NaCl-type HK, Cu interstitial defect, at the chemical potential limit most favorable to the defect
functional: r2SCAN with HSE06 band edges
E_f(q = +3, EF = E_VBM): -2.41 eV
E_f(q = +2, EF = E_VBM): -2.07 eV
E_f(q = +1, EF = E_VBM): -1.51 eV
E_f(q = 0, EF = E_VBM): 2.72 eV
E_f(q = -1, EF = E_VBM): 6.14 eV

CaIn2O4 [Fd-3m], In-on-Ca antisite defect, at the chemical potential limit most favorable to the defect
functional: r2SCAN with HSE06 band edges
remark: further charges may be stable
E_f(q = +1, EF = E_VBM): -3.03 eV

O12WY6 [R-3], H interstitial defect, at the chemical potential limit most favorable to the defect
functional: r2SCAN with HSE06 band edges
E_f(q = +1, EF = E_VBM): -1.84 eV
E_f(q = 0, EF = E_VBM): 1.89 eV
E_f(q = -1, EF = E_VBM): 5.24 eV

Zn2SeS [P3m1], F on Se's site, in the growth that favours it most
functional: r2SCAN with HSE06 band edges
E_f(q = +1, EF = E_VBM): -0.47 eV
E_f(q = -1, EF = E_VBM): 3.69 eV
E_f(q = -2, EF = E_VBM): 7.11 eV

Ca4TiN4 [P-1], La on Ca's site, site 2i at 0.26 0.77 0.52, in the growth that favours it most
functional: r2SCAN with HSE06 band edges
remark: further charges may be stable
E_f(q = 0, EF = E_VBM): 0.36 eV

BiSc(BO3)2 [R-3], O vacancy, in the growth that favours it most
functional: r2SCAN with HSE06 band edges
remark: further charges may be stable
E_f(q = +2, EF = E_VBM): -2.73 eV
E_f(q = +1, EF = E_VBM): 0.77 eV
E_f(q = 0, EF = E_VBM): 3.72 eV

Ag3PS4 [Pmn21], Ag self-interstitial, at the chemical potential limit most favorable to the defect
functional: r2SCAN with HSE06 band edges
E_f(q = +1, EF = E_VBM): -0.19 eV
E_f(q = 0, EF = E_VBM): 1.68 eV
E_f(q = -1, EF = E_VBM): 3.01 eV

Ge2SiAs3 [C2/m], P on As's site, site 4i at 0.04 0 0.33, in the growth that favours it most
functional: r2SCAN+rVV10 with HSE06 band edges
E_f(q = 0, EF = E_VBM): 0.11 eV